trigonal SrMg$_{2}$N$_{2}$ in P-3m1 (temperature: 300, mass of: Sr, mass: 24.3) was studied in Boltzmann equation in the hybrid HSE06, with Sr's mass set to 24.3, where its coherence fraction κ$_{C}$/κ$_{L}$ at 300 K (HSE06 phonon BTE, one element's mass changed) equals 2.70 %, its four-phonon scattering fraction for heat-carrying phonons at 300 K (BTE, HSE06, one element's mass changed) equals 5.2 %, its MFP above which phonons carry half of the heat at 300 K (HSE06 Boltzmann transport, mass of one element altered) equals 20.5 nm, its κ$_{lat}$(300 K) along the a axis from the BTE with HSE06 force constants and mass substitution on one element equals 15.01 W/m-K, its κ$_{L}$ along b at 300 K (BTE, HSE06, one element's mass modified) equals 15.01 W/m-K and its lattice thermal conductivity along the c axis at 300 K (BTE, HSE06) with the atomic mass of one element altered equals 12.15 W/m-K.